DFT results

Crystal & Symmetry & System & Method & Remark & Result \\
\hline
tetragonal ThSbNSe2 & P4/nmm, No. 129 & - & HSE06 hybrid DFT & - & calculated bandgap 0.14 eV \\
C40 chromium disilicide & - & - & r2SCAN meta-GGA & - & sum of the 0 K compliance matrix elements S11 and S12 2.20 1/TPa; elastic compliance constant s13 at T = 0 K -0.54 1/TPa; elastic compliance constant s33 at T = 0 K 2.53 1/TPa \\
FePt2Zn & Pmmm & - & r2SCAN meta-GGA & - & C44 96.3 GPa; C55 59.5 GPa; C66 95.5 GPa \\
tetragonal Cs2NaAuO & P4/mmm, No. 123 & - & WC & doubtful: it includes the strain energy of another functional's geometry & formation energy from the elements -0.69 eV per atom \\
Cr2GaC & P63/mmc & - & r2SCAN meta-GGA & - & ρ × λ (worst axis) 56.6 ×10⁻¹⁶ Ω m² \\
orthorhombic AcNi2Sn2 & Fddd, No. 70 & - & r2SCAN meta-GGA & - & rms group velocity of electrons at the Fermi energy 3.47 10⁵ m/s; ratio of the second-smallest to the smallest plasma frequency 1.06 \\
amorphous GeSbTe (atomic ratio Ge:Sb:Te = 16:48:36) & - & - & r2SCAN+rVV10 & a learned potential made the glass & mass per unit volume 5.795 g/cc; elastic modulus 24.945 GPa; average atomic coordination 2.923; average nearest-neighbor bond length 2.808 Å; energy of formation from the elements 0.074 eV per atom \\
ZrCr5Ga2 & P-4m2 & - & MACE-MPA-0 (machine-learned potential) & without LO-TO splitting & highest optical phonon frequency at Γ 246 1/cm \\
Ti5Si3 (10-10) deposited on Ca2Si (011) & - & - & r2SCAN+rVV10 with HSE06 band edges & this method failed a lab check: a barrier's change between two metals on one substrate & n-type Schottky barrier height 0.24 eV; p-type Schottky barrier height 0.44 eV \\
monoclinic Sr2Se3 & C2/c, No. 15 & - & r2SCAN + SOC & - & hole-band spin splitting 0.00 meV; spin-splitting parameter α of the valence band 0.00 eV Å; spin-splitting energy ΔE (CB) 0.00 meV; spin-splitting strength α in the conduction band 0.00 eV Å \\
Mg2Cu3As & R-3m & - & r2SCAN meta-GGA & - & lowest ω_opt(Γ) (< 0 if imaginary) 87.59 1/cm \\
Bi6TeO12 & R-3 & elements: metals & r2SCANh & - & minimum site-exchange energy of two unlike atoms 1.72 eV \\